- GGG (Gd3Ga5O12): DFT (PBEsol) (remark: other calculations of this phase find no net moment) total magnetic moment per formula unit 21.0 μB
- WReAl [P4mm]: r2SCAN meta-GGA total magnetic moment per formula unit 0.00 μB